DFT results

Task: estimate the r2SCAN+SOC result for holes in CdGeAsP in I212121 (remark: The undoped crystal's own electrons and holes change the coefficient by 10 μV/K or more up to 10¹⁸ per cm³ at 900 K, and the second set's often at heavier doping and lower temperature too. Those values hang on the gap, and on giving electrons and holes the same relaxation time. r2SCAN usually makes a gap too narrow. HSE06 gives these bands a gap of 1.07 eV).
Answer: maximum power factor divided by relaxation time at 300 K with a Seebeck coefficient magnitude of at least 100 μV/K 7.4 ×10¹⁰ W/(m K² s) and maximum power factor divided by relaxation time at 600 K with a Seebeck coefficient magnitude of at least 100 μV/K 31 ×10¹⁰ W/(m K² s)